Formula & Theory & Computed energy gap [eV] & experiment \\
\hline
marshite (copper iodide) & DFT-HSE06 & 2.67 & band gap 2.95 eV (298 K) \\